Computed values

At the GGA-PBE level, tetragonal samarium iron antimonide (SmFe2Sb2) (space group I4/mmm, #139) shows a cell volume V of 217.2 Å³, a number of atoms in the cell of 10 and a volume per atom of 21.72 Å³.

According to MACE-MPA-0 (machine-learned potential), orthorhombic iridium hafnium vanadium oxide (IrHf2VO8) (space group Cmm2, #35) has a cell volume of 282.7 Å³ and a number of atoms in the cell of 24.

According to r2SCAN+rVV10, monoclinic LiUI4Cl2 (space group C2, #5) has a cell volume of 582.4 Å³, a number of atoms in the cell of 16 and a volume per atom of 36.40 Å³.

At the r²SCAN level, orthorhombic Np3Ge5Si2 (space group Cmmm, #65) shows a unit cell volume (20 atoms) of 402.4 Å³.